TaPt (Pmma) by r²SCAN → elastic constant (C11) 471 GPa, elastic constant (C12) 131 GPa, elastic constant (C13) 177 GPa, elastic constant (C22) 530 GPa, elastic constant (C23) 147 GPa, elastic constant (C33) 458 GPa
PdRhSr₂Zn (Imm2) by r²SCAN → elastic constant (C11) 107 GPa, elastic constant (C12) 33.5 GPa, elastic constant (C13) 56.1 GPa, elastic constant (C22) 95.5 GPa, elastic constant (C23) 32.8 GPa, elastic constant (C33) 93.1 GPa
CoGa₂Ni (Fm-3m) by r²SCAN → elastic constant (C11) 236 GPa, elastic constant (C12) 140 GPa, elastic constant (C44) 107 GPa
C₃H₁₀N₉NaO₅ (Pc) by r2SCAN+rVV10 → elastic constant (C46) 1.3 GPa
Mg(NO3)2·6H2O (P21/c) by r2SCAN+rVV10 → elastic constant (C11) 46.4 GPa, elastic constant (C12) 28.0 GPa, elastic constant (C13) 18.2 GPa, elastic constant (C22) 38.7 GPa, elastic constant (C23) 16.2 GPa, elastic constant (C33) 24.8 GPa
Co₂Sn₂Y (P2₁/m) by r²SCAN → elastic constant (C44) 14.9 GPa, elastic constant (C55) 24.2 GPa, elastic constant (C66) 32.0 GPa, elastic constant (C15) 11.8 GPa, elastic constant (C25) -1.9 GPa, elastic constant (C35) 3.9 GPa
Ba2Ir2In3Sn (Cm) by r²SCAN → elastic constant (C44) 53.7 GPa, elastic constant (C55) 28.6 GPa, elastic constant (C66) 25.7 GPa, elastic constant (C15) 0.0 GPa, elastic constant (C25) 1.6 GPa, elastic constant (C35) -0.4 GPa
CoGeY (Pnma) by r²SCAN → elastic constant (C11) 183 GPa, elastic constant (C12) 36.5 GPa, elastic constant (C13) 57.4 GPa, elastic constant (C22) 204 GPa, elastic constant (C23) 70.9 GPa, elastic constant (C33) 132 GPa
Ga₂Sc₂Zn (C2/m) by r²SCAN → elastic constant (C44) 72.2 GPa, elastic constant (C55) 59.0 GPa, elastic constant (C66) 62.8 GPa, elastic constant (C15) 9.4 GPa, elastic constant (C25) 0.0 GPa, elastic constant (C35) 3.9 GPa
full-Heusler Co₂GaTi by r²SCAN → elastic constant (C11) 285 GPa, elastic constant (C12) 122 GPa, elastic constant (C44) 135 GPa
C₁₂H₈MnN₂Se₃Sn (P-1) by r2SCAN+rVV10 → elastic constant (C44) 3.0 GPa, elastic constant (C55) 5.5 GPa, elastic constant (C66) 10.8 GPa, elastic constant (C14) 1.1 GPa, elastic constant (C15) 1.7 GPa, elastic constant (C16) -2.7 GPa
B₂O₆SrTi (R-3) by r²SCAN → elastic constant (C11) 288 GPa, elastic constant (C12) 82.9 GPa, elastic constant (C13) 79.4 GPa, elastic constant (C33) 119 GPa, elastic constant (C44) 36.6 GPa, elastic constant (C14) 17.9 GPa
CaPdPt (Imma) by r²SCAN → elastic constant (C11) 223 GPa, elastic constant (C12) 77.3 GPa, elastic constant (C13) 101 GPa, elastic constant (C22) 184 GPa, elastic constant (C23) 99.1 GPa, elastic constant (C33) 177 GPa
Y2Cu7Al (P-4m2) by r²SCAN → elastic constant (C11) 124 GPa, elastic constant (C12) 92.2 GPa, elastic constant (C13) 96.1 GPa, elastic constant (C33) 153 GPa, elastic constant (C44) 41.4 GPa, elastic constant (C66) 32.7 GPa
FeBr2 (C2/m) by r2SCAN+U+rVV10 (remark: elastically unstable) → elastic constant (C44) 4.8 GPa, elastic constant (C55) 6.7 GPa, elastic constant (C66) -7.0 GPa, elastic constant (C15) -1.8 GPa, elastic constant (C25) 1.8 GPa, elastic constant (C35) -0.1 GPa
CsLiN2H4S2O6 (P-1) by r²SCAN → elastic constant (C45) 0.6 GPa, elastic constant (C46) 0.2 GPa, elastic constant (C56) 0.8 GPa
C30H28N2NiS4 (P-1) by r2SCAN+rVV10 → elastic constant (C45) 0.8 GPa, elastic constant (C46) 0.3 GPa, elastic constant (C56) 2.5 GPa
Fe₂GaMn (Immm) by r²SCAN → elastic constant (C11) 133 GPa, elastic constant (C12) 145 GPa, elastic constant (C13) 81.9 GPa, elastic constant (C22) 263 GPa, elastic constant (C23) 46.7 GPa, elastic constant (C33) 221 GPa
ordered Na₀.₂₅Li₀.₇₅NH₂ (I-4) by r²SCAN → elastic constant (C11) 42.9 GPa, elastic constant (C12) 13.3 GPa, elastic constant (C13) 12.7 GPa, elastic constant (C33) 40.6 GPa, elastic constant (C44) 4.5 GPa, elastic constant (C66) 21.0 GPa
BaMn₂O₇Si₂ (C2/c) by r2SCAN+U → elastic constant (C46) -1.0 GPa
AgB₉BaO₁₅ (R3c) by r²SCAN → elastic constant (C11) 76.8 GPa, elastic constant (C12) 41.4 GPa, elastic constant (C13) 52.4 GPa, elastic constant (C33) 110 GPa, elastic constant (C44) 30.1 GPa, elastic constant (C14) 14.9 GPa
O₈RuSr₄Ti (Cmmm) by r²SCAN → elastic constant (C11) 221 GPa, elastic constant (C12) 84.3 GPa, elastic constant (C13) 84.8 GPa, elastic constant (C22) 255 GPa, elastic constant (C23) 84.2 GPa, elastic constant (C33) 222 GPa
Pb2ZrTiO6 (P4mm) by r²SCAN → elastic constant (C11) 253 GPa, elastic constant (C12) 75.6 GPa, elastic constant (C13) 82.3 GPa, elastic constant (C33) 97.5 GPa, elastic constant (C44) 32.4 GPa, elastic constant (C66) 74.1 GPa
GaSrZn (Imm2) by r²SCAN → elastic constant (C11) 105 GPa, elastic constant (C12) 16.5 GPa, elastic constant (C13) 33.7 GPa, elastic constant (C22) 70.6 GPa, elastic constant (C23) 26.6 GPa, elastic constant (C33) 73.0 GPa